First-principles data

When Mo2NaO8Tl3 in P-3m1, #164 is calculated with r2SCAN, the formation energy relative to the convex hull is 0.0 meV/atom, the cohesive energy is 4.77 eV/atom, the theoretical density is 6.39 g/cm³ and the formation energy per atom including spin-orbit coupling is -1.777 eV/atom.